Formula & Space group & Theory & Result \\
\hline
RbAuI$_3$ & C2/m & DFT-PBE & volume of the conventional unit cell (Z = 4) 891.4 Å³ \\
Li$_2$NiFe$_3$F$_{12}$ & P2 & r2SCAN+U & volume of the conventional unit cell (18 atoms) 198.0 Å³ \\